r2SCAN meta-GGA gives Ba2Mg2Zn (space group C2/c) a NN Mg–Zn separation of 2.85 Å and a NN Ba–Zn separation of 3.57 Å.
r²SCAN+rVV10 predicts that InGaCl3 (space group P21/c) has a NN Ga–Cl separation of 2.23 Å and a NN In–Cl separation of 3.01 Å.
r2SCAN meta-GGA gives hexagonal Y2NbB6 (space group P6/mmm) a NN B–B separation of 1.78 Å, a NN Nb–B separation of 2.55 Å and a NN Y–B separation of 2.64 Å.
r2SCAN meta-GGA predicts that tetragonal Hf4AuZn (space group P4/mmm) has a NN Hf–Zn separation of 2.89 Å and a NN Hf–Au separation of 2.97 Å.
r2SCAN meta-GGA gives ZrTi2Nb6 (space group C2/m) a NN Nb–Nb separation of 2.76 Å, a NN Ti–Nb separation of 2.79 Å and a NN Zr–Nb separation of 2.91 Å.
r2SCAN meta-GGA predicts that monoclinic Ag5Zn2Ga5 (space group C2/m) has a NN Ag–Ga separation of 2.61 Å, a NN Zn–Zn separation of 2.63 Å, a NN Ga–Ga separation of 2.65 Å and a NN Ag–Zn separation of 2.71 Å.
r²SCAN+U gives NiMn2SnO6 (space group P1) a NN Mn–O separation of 1.89 Å, a NN Sn–O separation of 2.02 Å and a NN Ni–O separation of 2.03 Å.
r2SCAN meta-GGA predicts that cubic NbCoRhGa (space group F-43m) has a NN Co–Ga separation of 2.64 Å, a NN Nb–Co separation of 2.64 Å and a NN Rh–Ga separation of 2.64 Å.
r²SCAN+rVV10 predicts that C21H14O5 (space group P-1) has a NN C–H separation of 1.08 Å, a NN C–O separation of 1.22 Å and a NN C–C separation of 1.36 Å.
r2SCAN meta-GGA gives monoclinic CmNbO4 (space group P2/c) a NN Nb–O separation of 1.86 Å and a minimum Cm–O interatomic distance of 2.38 Å.
r2SCAN meta-GGA predicts that orthorhombic V14WAl (space group Cmmm) has a NN V–V separation of 2.49 Å, a NN V–W separation of 2.61 Å and a NN V–Al separation of 2.64 Å.
r²SCAN+rVV10 gives orthorhombic MnSbS2Cl (space group Pnma) a NN Sb–S separation of 2.48 Å, a NN Mn–Cl separation of 2.49 Å and a NN Mn–S separation of 2.51 Å.
r²SCAN+rVV10 gives Cs6Au2OBr2 (space group C2/m) a NN Cs–O separation of 2.82 Å, a NN Cs–Br separation of 3.51 Å and a NN Cs–Au separation of 3.54 Å.
r²SCAN+rVV10 gives tetragonal YSnOSe2 (space group P4/nmm) a NN Y–O separation of 2.24 Å and a NN Sn–Se separation of 2.54 Å.
r2SCAN meta-GGA predicts that rhombohedral Mg2Cr3VS8 (space group R-3m) has a NN Mg–S separation of 2.42 Å, a NN Cr–S separation of 2.43 Å and a NN V–S separation of 2.45 Å.
r2SCAN meta-GGA gives monoclinic Ni4Pd5Pt2 (space group C2/m) a NN Ni–Ni separation of 2.55 Å, a NN Ni–Pt separation of 2.56 Å and a NN Ni–Pd separation of 2.59 Å.
r2SCAN meta-GGA gives rhombohedral BaAu6Si (space group R-3m) a NN Au–Si separation of 2.46 Å and a NN Ba–Au separation of 3.58 Å.
r2SCAN meta-GGA predicts that orthorhombic Sr4Pd5ZnP6 (space group Immm) has a NN P–P separation of 2.26 Å, a NN Pd–P separation of 2.39 Å, a NN Zn–P separation of 2.60 Å and a NN Sr–P separation of 3.15 Å.
r²SCAN+U predicts that triclinic FeV(PO4)2F2 (space group P-1) has a NN P–O separation of 1.51 Å, a NN V–O separation of 1.81 Å, a NN V–F separation of 1.86 Å and a NN Fe–O separation of 1.96 Å.
r2SCAN meta-GGA gives rhombohedral Na4RuH6 (space group R-3c) a NN Ru–H separation of 1.74 Å and a NN Na–H separation of 2.31 Å.
r²SCAN+rVV10 predicts that Rb2TcBr5Cl (space group I4mm) has a NN Tc–Cl separation of 2.37 Å, a NN Tc–Br separation of 2.51 Å and a NN Rb–Br separation of 3.65 Å.
r2SCAN meta-GGA predicts that rhombohedral MgZr3Co8 (space group R3m) has a NN Co–Co separation of 2.43 Å, a NN Zr–Co separation of 2.79 Å and a NN Mg–Co separation of 2.83 Å.
r2SCAN meta-GGA gives CuZn2Ga6 (space group R3) a NN Cu–Ga separation of 2.47 Å and a NN Zn–Zn separation of 2.47 Å.
r2SCAN meta-GGA predicts that orthorhombic Sr4Ru3O12 (space group Pmn2_1) has a NN Ru–O separation of 1.81 Å and a NN Sr–O separation of 2.47 Å.